DFT results

| compound | symmetry | system | functional | result |
|---|---|---|---|---|
| EuZn2Sb2 | P-3m1 | - | r2SCAN+rVV10 | {0001} Wulff area fraction 19 % |
| tetragonal yttrium gallium nitride YGaN₂ | P4̄m2 | (110) plane strained biaxially by +1.5% | PET-MAD-S 1.6 (machine-learned potential) | strain energy 2.786 meV per atom; avg. in-plane stress (+ = tension) 1.943 GPa |
| tetragonal BeS₂O₇ | P4̄2₁m | - | r2SCAN+rVV10 | mass density 2.64 g/cm3; decomposition energy ΔE_d (compound minus competing phases) 50 meV per atom; cohesive energy 4.62 eV per atom |
| monoclinic ordered Mg₀.₂₅Zn₀.₇₅Se | Cm | - | PBE+D3 | CBM effective mass 0.12 m₀ |